Calculated properties

## Sr₆GaN₅ (P6₃/mcm)
DFT (PBEsol) results
cell volume V (24 atoms): 491.2 Å³

## SrTa₂O₆ (P4/mmm)
mBEEF results
cell volume V (Z = 1): 122.9 Å³

## CeScSi-type GdTiGe
r2SCAN meta-GGA results
cell volume V (12 atoms): 258.0 Å³
volume per atom: 21.50 Å³

## β-Hf
r2SCAN meta-GGA results
cell volume V: 44.32 Å³
number of atoms in the cell: 2

## KSi₂P₃ (P4̄m2)
r2SCAN meta-GGA results
cell volume V (Z = 1): 127.4 Å³

## La₂NiIr (P2₁/m)
r2SCAN meta-GGA results
cell volume V (Z = 2): 187.5 Å³

## SiSe (Cmc2₁)
r2SCAN+rVV10 results
cell volume V: 195.1 Å³
number of formula units Z: 4

## Zr₅ZnGa₂ (Cmcm)
r2SCAN meta-GGA results
cell volume V (Z = 4): 647.4 Å³

## HfTi₂SnO₈ (Imm2)
RPBE results
cell volume V (24 atoms): 288.7 Å³

## orthorhombic Fe3B (Pnma)
r2SCAN meta-GGA results
cell volume V (16 atoms): 159.0 Å³

## ScVNi₂Sn₂ (Pmn2₁)
r2SCAN meta-GGA results
cell volume V: 210.5 Å³
number of formula units Z: 2

## Ho₂(C₂O₄)(HPO₃)₂·4H₂O (P1̄)
r2SCAN meta-GGA results
cell volume V (30 atoms): 306.3 Å³